Simulation summary

[HSE06 with spin–orbit coupling] PdCs2As2 in Cmcm, CB electrons: Seebeck coefficient at 600 K and a carrier concentration of 1e+18 cm⁻³ = -682 μV/K, Seebeck coefficient at 600 K and a carrier concentration of 1e+19 cm⁻³ = -484 μV/K, Seebeck coefficient at 600 K and a carrier concentration of 1e+20 cm⁻³ = -289 μV/K, Seebeck coefficient at 600 K and a carrier concentration of 1e+21 cm⁻³ = -110 μV/K
[HSE06 with spin–orbit coupling] Be2La2O5 in C2/c, holes: Seebeck coefficient at 600 K and a carrier concentration of 1e+18 cm⁻³ = 716 μV/K, Seebeck coefficient at 600 K and a carrier concentration of 1e+19 cm⁻³ = 518 μV/K, Seebeck coefficient at 600 K and a carrier concentration of 1e+20 cm⁻³ = 323 μV/K, Seebeck coefficient at 600 K and a carrier concentration of 1e+21 cm⁻³ = 148 μV/K
[r²SCAN with spin–orbit coupling] AuLaBaTe2Se in Cmcm, holes (remark: The undoped crystal's own electrons and holes change the coefficient by 10 μV/K or more up to 10¹⁸ per cm³ at 900 K, and the second set's often at heavier doping and lower temperature too. Those values hang on the gap, and on giving electrons and holes the same relaxation time. r2SCAN usually makes a gap too narrow. HSE06 gives these bands a gap of 1.31 eV): Seebeck coefficient at 600 K and a carrier concentration of 1e+18 cm⁻³ = 528 μV/K, Seebeck coefficient at 600 K and a carrier concentration of 1e+19 cm⁻³ = 334 μV/K, Seebeck coefficient at 600 K and a carrier concentration of 1e+20 cm⁻³ = 170 μV/K, Seebeck coefficient at 600 K and a carrier concentration of 1e+21 cm⁻³ = 68 μV/K
[HSE06 with spin–orbit coupling] V2SrO2F8 in C2/m, CB electrons (remark: The electrons are so heavy that they may hop rather than move in bands, which the calculation assumes): Seebeck coefficient at 600 K and a carrier concentration of 1e+18 cm⁻³ = -837 μV/K, Seebeck coefficient at 600 K and a carrier concentration of 1e+19 cm⁻³ = -638 μV/K, Seebeck coefficient at 600 K and a carrier concentration of 1e+20 cm⁻³ = -440 μV/K, Seebeck coefficient at 600 K and a carrier concentration of 1e+21 cm⁻³ = -240 μV/K
[r²SCAN with spin–orbit coupling] ZnLa2BaS5 in I4/mcm, CB electrons: Seebeck coefficient at 600 K and a carrier concentration of 1e+18 cm⁻³ = -524 μV/K, Seebeck coefficient at 600 K and a carrier concentration of 1e+19 cm⁻³ = -328 μV/K, Seebeck coefficient at 600 K and a carrier concentration of 1e+20 cm⁻³ = -152 μV/K, Seebeck coefficient at 600 K and a carrier concentration of 1e+21 cm⁻³ = -42 μV/K
[HSE06 with spin–orbit coupling] Ba2Pt3O8 in C2/m, holes: Seebeck coefficient at 600 K and a carrier concentration of 1e+18 cm⁻³ = 690 μV/K, Seebeck coefficient at 600 K and a carrier concentration of 1e+19 cm⁻³ = 492 μV/K, Seebeck coefficient at 600 K and a carrier concentration of 1e+20 cm⁻³ = 295 μV/K, Seebeck coefficient at 600 K and a carrier concentration of 1e+21 cm⁻³ = 112 μV/K
[r²SCAN with spin–orbit coupling] BaPtAs in P213, electrons (remark: The undoped crystal's own electrons and holes change the coefficient by 10 μV/K or more up to 10²¹ per cm³ at 300 K, up to 10²¹ at 600 K and up to 10²¹ at 900 K, and the second set's often at heavier doping and lower temperature too. Those values, of which some even have their sign reversed, hang on the overlap, and on giving electrons and holes the same relaxation time. r2SCAN can close a real gap. HSE06 gives these bands no gap): Seebeck coefficient at 600 K and a carrier concentration of 1e+18 cm⁻³ = 9 μV/K, Seebeck coefficient at 600 K and a carrier concentration of 1e+19 cm⁻³ = 9 μV/K, Seebeck coefficient at 600 K and a carrier concentration of 1e+20 cm⁻³ = 5 μV/K, Seebeck coefficient at 600 K and a carrier concentration of 1e+21 cm⁻³ = -33 μV/K
[r²SCAN with spin–orbit coupling] D024 Pd3Hf, CB electrons (remark: The undoped crystal's own electrons and holes change the coefficient by 10 μV/K or more up to 10²¹ per cm³ at 300 K, up to 10²¹ at 600 K and up to 10²¹ at 900 K, and the second set's often at heavier doping and lower temperature too. Those values, of which some even have their sign reversed, hang on the overlap, and on giving electrons and holes the same relaxation time. HSE06 gives these bands no gap): Seebeck coefficient at 600 K and a carrier concentration of 1e+18 cm⁻³ = 4 μV/K, Seebeck coefficient at 600 K and a carrier concentration of 1e+19 cm⁻³ = 4 μV/K, Seebeck coefficient at 600 K and a carrier concentration of 1e+20 cm⁻³ = 4 μV/K, Seebeck coefficient at 600 K and a carrier concentration of 1e+21 cm⁻³ = 5 μV/K
[HSE06 with spin–orbit coupling] Ag2SnTe2S in Cmc21, electrons: Seebeck coefficient at 600 K and a carrier concentration of 1e+18 cm⁻³ = -306 μV/K, Seebeck coefficient at 600 K and a carrier concentration of 1e+19 cm⁻³ = -142 μV/K, Seebeck coefficient at 600 K and a carrier concentration of 1e+20 cm⁻³ = -83 μV/K
[r²SCAN with spin–orbit coupling] Cu2Ba2S3 in C2/m, holes (remark: The undoped crystal's own electrons and holes change the coefficient by 10 μV/K or more up to 10¹⁸ per cm³ at 600 K and up to 10¹⁹ at 900 K, and the second set's often at heavier doping and lower temperature too. Those values, of which some even have their sign reversed, hang on the gap, and on giving electrons and holes the same relaxation time. r2SCAN usually makes a gap too narrow. HSE06 gives these bands a gap of 1.49 eV): Seebeck coefficient at 600 K and a carrier concentration of 1e+18 cm⁻³ = 604 μV/K, Seebeck coefficient at 600 K and a carrier concentration of 1e+19 cm⁻³ = 488 μV/K, Seebeck coefficient at 600 K and a carrier concentration of 1e+20 cm⁻³ = 295 μV/K, Seebeck coefficient at 600 K and a carrier concentration of 1e+21 cm⁻³ = 132 μV/K
[r²SCAN with spin–orbit coupling] rock-salt TbN, holes (remark: The undoped crystal's own electrons and holes change the coefficient by 10 μV/K or more up to 10¹⁹ per cm³ at 600 K and up to 10²⁰ at 900 K, and the second set's often at heavier doping and lower temperature too. Those values, of which some even have their sign reversed, hang on the gap, and on giving electrons and holes the same relaxation time. r2SCAN usually makes a gap too narrow. In the DFT code and without spin-orbit coupling, HSE06 gives these bands a gap of 0.79 eV): Seebeck coefficient at 600 K and a carrier concentration of 1e+18 cm⁻³ = -106 μV/K, Seebeck coefficient at 600 K and a carrier concentration of 1e+19 cm⁻³ = 298 μV/K, Seebeck coefficient at 600 K and a carrier concentration of 1e+20 cm⁻³ = 228 μV/K, Seebeck coefficient at 600 K and a carrier concentration of 1e+21 cm⁻³ = 118 μV/K
[r²SCAN with spin–orbit coupling] CuErBaS3 in Cmcm, holes: Seebeck coefficient at 600 K and a carrier concentration of 1e+18 cm⁻³ = 642 μV/K, Seebeck coefficient at 600 K and a carrier concentration of 1e+19 cm⁻³ = 444 μV/K, Seebeck coefficient at 600 K and a carrier concentration of 1e+20 cm⁻³ = 259 μV/K, Seebeck coefficient at 600 K and a carrier concentration of 1e+21 cm⁻³ = 115 μV/K
[r²SCAN with spin–orbit coupling] wurtzite-stannite HgCu2GeS4 in Pmn2_1, holes (remark: The undoped crystal's own electrons and holes change the coefficient by 10 μV/K or more up to 10¹⁹ per cm³ at 600 K and up to 10²⁰ at 900 K, and the second set's often at heavier doping and lower temperature too. Those values, of which some even have their sign reversed, hang on the gap, and on giving electrons and holes the same relaxation time. r2SCAN usually makes a gap too narrow. HSE06 gives these bands a gap of 1.18 eV): Seebeck coefficient at 600 K and a carrier concentration of 1e+18 cm⁻³ = -103 μV/K, Seebeck coefficient at 600 K and a carrier concentration of 1e+19 cm⁻³ = 427 μV/K, Seebeck coefficient at 600 K and a carrier concentration of 1e+20 cm⁻³ = 285 μV/K, Seebeck coefficient at 600 K and a carrier concentration of 1e+21 cm⁻³ = 126 μV/K
[r²SCAN with spin–orbit coupling] InF3 in R-3c, CB electrons: Seebeck coefficient at 600 K and a carrier concentration of 1e+18 cm⁻³ = -495 μV/K, Seebeck coefficient at 600 K and a carrier concentration of 1e+19 cm⁻³ = -299 μV/K, Seebeck coefficient at 600 K and a carrier concentration of 1e+20 cm⁻³ = -125 μV/K
[r²SCAN with spin–orbit coupling] defect chalcopyrite HgGa2S4 in I-4, holes: Seebeck coefficient at 600 K and a carrier concentration of 1e+18 cm⁻³ = 774 μV/K, Seebeck coefficient at 600 K and a carrier concentration of 1e+19 cm⁻³ = 576 μV/K, Seebeck coefficient at 600 K and a carrier concentration of 1e+20 cm⁻³ = 379 μV/K, Seebeck coefficient at 600 K and a carrier concentration of 1e+21 cm⁻³ = 188 μV/K
[HSE06 with spin–orbit coupling] In2GeSe4 in C2/m, holes: Seebeck coefficient at 600 K and a carrier concentration of 1e+18 cm⁻³ = 488 μV/K, Seebeck coefficient at 600 K and a carrier concentration of 1e+19 cm⁻³ = 391 μV/K, Seebeck coefficient at 600 K and a carrier concentration of 1e+20 cm⁻³ = 206 μV/K, Seebeck coefficient at 600 K and a carrier concentration of 1e+21 cm⁻³ = 78 μV/K
[r²SCAN with spin–orbit coupling] Sn2BaO3 in Imma, CB electrons (remark: The undoped crystal's own electrons and holes change the coefficient by 10 μV/K or more up to 10¹⁸ per cm³ at 900 K, and the second set's often at heavier doping and lower temperature too. Those values hang on the gap, and on giving electrons and holes the same relaxation time. r2SCAN usually makes a gap too narrow. HSE06 gives these bands a gap of 1.28 eV): Seebeck coefficient at 600 K and a carrier concentration of 1e+18 cm⁻³ = -548 μV/K, Seebeck coefficient at 600 K and a carrier concentration of 1e+19 cm⁻³ = -351 μV/K, Seebeck coefficient at 600 K and a carrier concentration of 1e+20 cm⁻³ = -168 μV/K, Seebeck coefficient at 600 K and a carrier concentration of 1e+21 cm⁻³ = -46 μV/K
[r²SCAN with spin–orbit coupling] AlZrSbO6 in P42nm, holes: Seebeck coefficient at 600 K and a carrier concentration of 1e+18 cm⁻³ = 655 μV/K, Seebeck coefficient at 600 K and a carrier concentration of 1e+19 cm⁻³ = 458 μV/K, Seebeck coefficient at 600 K and a carrier concentration of 1e+20 cm⁻³ = 263 μV/K, Seebeck coefficient at 600 K and a carrier concentration of 1e+21 cm⁻³ = 97 μV/K
[r²SCAN with spin–orbit coupling] BiAgK2 in Cmcm, CB electrons (remark: The undoped crystal's own electrons and holes change the coefficient by 10 μV/K or more up to 10¹⁸ per cm³ at 900 K, and the second set's often at heavier doping and lower temperature too. Those values hang on the gap, and on giving electrons and holes the same relaxation time. r2SCAN usually makes a gap too narrow. HSE06 gives these bands a gap of 1.12 eV): Seebeck coefficient at 600 K and a carrier concentration of 1e+18 cm⁻³ = -445 μV/K, Seebeck coefficient at 600 K and a carrier concentration of 1e+19 cm⁻³ = -261 μV/K, Seebeck coefficient at 600 K and a carrier concentration of 1e+20 cm⁻³ = -135 μV/K, Seebeck coefficient at 600 K and a carrier concentration of 1e+21 cm⁻³ = -89 μV/K
[r²SCAN with spin–orbit coupling] ordered AlSb0.5P0.5 in P-4m2, holes (remark: The undoped crystal's own electrons and holes change the coefficient by 10 μV/K or more up to 10¹⁸ per cm³ at 900 K, and the second set's often at heavier doping and lower temperature too. Those values hang on the gap, and on giving electrons and holes the same relaxation time. r2SCAN usually makes a gap too narrow. HSE06 gives these bands a gap of 1.05 eV): Seebeck coefficient at 600 K and a carrier concentration of 1e+18 cm⁻³ = 524 μV/K, Seebeck coefficient at 600 K and a carrier concentration of 1e+19 cm⁻³ = 336 μV/K, Seebeck coefficient at 600 K and a carrier concentration of 1e+20 cm⁻³ = 190 μV/K, Seebeck coefficient at 600 K and a carrier concentration of 1e+21 cm⁻³ = 103 μV/K
[r²SCAN with spin–orbit coupling] BaTe2O6 in Cmcm, CB electrons: Seebeck coefficient at 600 K and a carrier concentration of 1e+18 cm⁻³ = -608 μV/K, Seebeck coefficient at 600 K and a carrier concentration of 1e+19 cm⁻³ = -410 μV/K, Seebeck coefficient at 600 K and a carrier concentration of 1e+20 cm⁻³ = -220 μV/K, Seebeck coefficient at 600 K and a carrier concentration of 1e+21 cm⁻³ = -72 μV/K
[HSE06 with spin–orbit coupling] wurtzite-derived Mg2SbN3 in Cmc2_1, holes: Seebeck coefficient at 600 K and a carrier concentration of 1e+18 cm⁻³ = 666 μV/K, Seebeck coefficient at 600 K and a carrier concentration of 1e+19 cm⁻³ = 469 μV/K, Seebeck coefficient at 600 K and a carrier concentration of 1e+20 cm⁻³ = 278 μV/K, Seebeck coefficient at 600 K and a carrier concentration of 1e+21 cm⁻³ = 134 μV/K
[HSE06 with spin–orbit coupling] V2SrO6 in C2/c, holes (remark: The holes are so heavy that they may hop rather than move in bands, which the calculation assumes): Seebeck coefficient at 600 K and a carrier concentration of 1e+18 cm⁻³ = 842 μV/K, Seebeck coefficient at 600 K and a carrier concentration of 1e+19 cm⁻³ = 644 μV/K, Seebeck coefficient at 600 K and a carrier concentration of 1e+20 cm⁻³ = 446 μV/K, Seebeck coefficient at 600 K and a carrier concentration of 1e+21 cm⁻³ = 249 μV/K
[HSE06 with spin–orbit coupling] ThNF in R-3m, CB electrons: Seebeck coefficient at 600 K and a carrier concentration of 1e+18 cm⁻³ = -687 μV/K, Seebeck coefficient at 600 K and a carrier concentration of 1e+19 cm⁻³ = -489 μV/K, Seebeck coefficient at 600 K and a carrier concentration of 1e+20 cm⁻³ = -291 μV/K, Seebeck coefficient at 600 K and a carrier concentration of 1e+21 cm⁻³ = -100 μV/K